Simulation summary

- InB₃P₃As [P3m1, No. 156]: PET-MAD-S 1.6 (machine-learned potential) cell volume (8 atoms) 126.0 Å³
- CdZn₆Se₃Te₄ [R3m, No. 160]: r²SCAN cell volume (hexagonal axes, Z = 3) 1128 Å³
- TaNF [C2]: r²SCAN cell volume 483.8 Å³, number of formula units Z 12
- FeCoMn₂ [Fm3̄m, No. 225]: GGA-PBE cell volume (Z = 4) 183.0 Å³, volume per atom 11.44 Å³
- Mg₃CdS₄ [Pm3̄m, No. 221]: HSE cell volume 146.9 Å³, number of formula units Z 1, volume per atom 18.36 Å³
- NaCuPdH4 [I-4m2]: PET-OMAD-S (machine-learned potential) cell volume 133.3 Å³, number of formula units Z 2
- Rb3Cu2ZnF9 [Cmcm]: r²SCAN cell volume 835.2 Å³, number of atoms in the cell 60, volume per atom 13.92 Å³
- SrMgPdSi₂ [F222, No. 22]: r²SCAN cell volume (Z = 4) 395.5 Å³
- Cd₅Cu [P4/mmm, No. 123]: PET-OMAD-S (machine-learned potential) cell volume 113.0 Å³, number of formula units Z 1, volume per atom 18.84 Å³
- Cs₂MgH₄ [I4/mmm, No. 139]: r2SCAN+rVV10 cell volume 264.7 Å³, number of formula units Z 2
- K₂CdThTe₄ [P2/m, No. 10]: r²SCAN cell volume (Z = 1) 292.9 Å³, volume per atom 36.62 Å³
- Ge5Si7C4 [Pm]: GGA-PBEsol cell volume 247.6 Å³, number of atoms in the cell 16
- CoPdSi [Pnma]: r²SCAN cell volume 148.6 Å³, number of atoms in the cell 12, volume per atom 12.38 Å³
- SrCd₂Br₆ [C2/m, No. 12]: GGA-PBEsol cell volume (Z = 2) 593.0 Å³
- Mg₂ZnAs₂ [P3m1, No. 156]: r²SCAN cell volume (5 atoms) 100.1 Å³
- HfO₂ [Pca2₁, No. 29]: HSE cell volume 131.3 Å³, number of formula units Z 4
- MgBeCdSe₃ [Cc, No. 9]: HSE cell volume (24 atoms) 563.3 Å³
- Zr2O2STe [P21]: MACE-MPA-0 (machine-learned potential) cell volume (Z = 2) 202.0 Å³, volume per atom 16.83 Å³
- GaAl₂PN₄ [I4̄2m, No. 121]: GGA-PBEsol cell volume 176.4 Å³, number of atoms in the cell 16, volume per atom 11.03 Å³
- Mg₃Zn₃STe₅ [P3m1, No. 156]: PBEsol+D3(BJ) cell volume 340.7 Å³, number of formula units Z 1
- rhodochrosite (MnCO₃) [R3̄c, No. 167]: r2SCAN+U cell volume (hexagonal axes, Z = 6) 310.2 Å³
- SrKTlO₂ [C2/m, No. 12]: MACE-MPA-0+D3(BJ) (machine-learned potential) cell volume 418.6 Å³, number of formula units Z 4
- Au₂SbTe [Amm2, No. 38]: r²SCAN cell volume 196.9 Å³, number of atoms in the cell 8
- A15 Fe [Pm-3n]: HSE cell volume (8 atoms) 101.9 Å³
- Al₅Si [P4/mmm, No. 123]: r²SCAN cell volume (Z = 1) 93.12 Å³, volume per atom 15.52 Å³
- YbSb₂O₄Br [P4/mmm, No. 123]: SevenNet-0 (machine-learned potential) cell volume (8 atoms) 129.4 Å³
- Sr₂₄WSi₇O₈ [Pm, No. 6]: r2SCAN+rVV10 cell volume (Z = 1) 1026 Å³
- ZnGa₂SnN₄ [Pmm2, No. 25]: WC cell volume 101.1 Å³, number of atoms in the cell 8
- InGaP₂ [Cm, No. 8]: r²SCAN cell volume 365.8 Å³, number of formula units Z 4
- Cs₃LaSb₂Te₆ [C2/m, No. 12]: r2SCAN+rVV10 cell volume (Z = 2) 968.2 Å³
- ScSb [P4/mmm]: OFR2 cell volume (Z = 1) 46.23 Å³
- CoPd₂ [Immm, No. 71]: SevenNet-0 (machine-learned potential) cell volume 85.22 Å³, number of formula units Z 2, volume per atom 14.20 Å³